cubic Ba-Pd-Cu-Zn compound Ba2PdCuZn6 [Fm-3m] by r2SCAN → states at the Fermi level 0.56 per eV per atom
orthorhombic Y-Mn-Ga compound YMnGa [Pnma] by r2SCAN → shear modulus 50 GPa, Young's modulus 123 GPa
IrTe6Br3 [R-3c] by r²SCAN+rVV10 → energy above hull 0.0 meV/atom, cohesive energy 3.03 eV/atom, density 6.42 g/cm³, formation energy with spin-orbit coupling -0.304 eV/atom
monoclinic In2Na2GeS6 [Cc] by BEEF-vdW → formation energy -0.8 eV/atom
trigonal Ge3S2Te4 [P3m1], at 1 GPa by r²SCAN+rVV10 → lattice constant a 3.647 Å, lattice constant c 19.15 Å, density 5.964 g/cm³, mean distance to the nearest neighbour 2.651 Å, shortest distance from Ge to its first shell of neighbours 2.483 Å, longest distance from Ge to its first shell of neighbours 2.782 Å
monoclinic C14H18I2N2P2 [P2_1] by HSE06 → computed least direct gap 2.80 eV, computed band gap with spin-orbit coupling 2.61 eV, computed least direct gap with spin-orbit coupling 2.67 eV
tetragonal Ru-Co-Ni-Al compound RuCoNiAl3 [P4mm], (001)-plane biaxial strain: -1% by PBEsol → resistivity at 300 K 9 μΩ cm
75.4Ta2O5–24.6GeO2 glass (mol%) by r2SCAN (remark: a learned potential made the glass) → static dielectric constant 16.133
hexagonal Zr-Nb-Ir compound Zr3Nb2Ir3 [P6_3/mcm] by r2SCAN → mean interband ε2 from 800 to 2500 nm 36
orthorhombic manganese copper phosphide MnCuP [Pnma] by r2SCAN → bulk over shear modulus 2.17, longitudinal sound speed 5.16 km/s, transverse sound speed 2.76 km/s, mean sound speed 3.08 km/s, Debye temperature 386 K, minimum lattice thermal conductivity 1.0 W/(m K)
SrNiIrSi2 [I-4m2] by r2SCAN → states at the Fermi level 0.48 per eV per atom
Pd2BiSb [P-6m2] by r2SCAN → resistivity times mean free path along worst axis 10.9 ×10⁻¹⁶ Ω m²